{"compound": "La3Ag3Al2", "space_group": "P21/m", "method": "DFT (r2SCAN)", "remark": "the magnetic order is undecided", "total magnetic moment [μB per formula unit]": 0.31}
{"compound": "TlLu₂AsSe₂", "space_group": "P3̄m1", "method": "rev-vdW-DF2", "total magnetic moment [μB per formula unit]": 0.00}
{"compound": "FeSeI", "space_group": "Cc", "method": "DFT (r2SCAN)", "total magnetic moment [μB per formula unit]": 0.00}
{"compound": "AgCo₂BO₄", "space_group": "I4̄2m", "method": "DFT (r2SCAN)", "remark": "not the ground state", "total magnetic moment [μB per formula unit]": 6.0}
{"compound": "TlAlO2", "space_group": "Ima2", "method": "r²SCAN+rVV10", "total magnetic moment [μB per formula unit]": 0.00}
{"compound": "BaPd₂Sn", "space_group": "Pmmn", "method": "r²SCAN+rVV10", "total magnetic moment [μB per formula unit]": 0.00}
{"compound": "FeMn₂Si₂", "space_group": "Immm", "method": "DFT (r2SCAN)", "remark": "another spin order may be lower", "total magnetic moment [μB per formula unit]": 7.77}
{"compound": "MgI₂ (magnesium diiodide)", "space_group": "P4₂/mnm", "method": "DFT (r2SCAN)", "total magnetic moment [μB per formula unit]": 0.00}
{"compound": "HfNbTi2O8", "space_group": "C2/m", "method": "WC", "remark": "another spin order may be lower", "total magnetic moment [μB per formula unit]": 0.71}
{"compound": "Cu2Se", "space_group": "P43212", "method": "DFT (r2SCAN)", "total magnetic moment [μB per formula unit]": 0.00}
{"compound": "ZrNiBi", "space_group": "F-43m", "method": "DFT-PBE", "total magnetic moment [μB per formula unit]": 0.00}
{"compound": "Hg3Ga4Se9", "space_group": "P1", "method": "r²SCAN+rVV10", "total magnetic moment [μB per formula unit]": 0.00}
{"compound": "Sc₇NbMo₁₂O₄₈", "space_group": "P1", "method": "DFT (r2SCAN)", "remark": "the magnetic order is undecided", "total magnetic moment [μB per formula unit]": 2.00}
{"compound": "MnCoGe", "space_group": "Ima2", "method": "DFT (r2SCAN)", "total magnetic moment [μB per formula unit]": 4.36}
{"compound": "Ga₃TaSi₂N₄", "space_group": "P6̄m2", "method": "r²SCAN+rVV10", "total magnetic moment [μB per formula unit]": 0.00}
{"compound": "SbB₇O₁₂", "space_group": "P1̄", "method": "DFT (r2SCAN)", "total magnetic moment [μB per formula unit]": 0.00}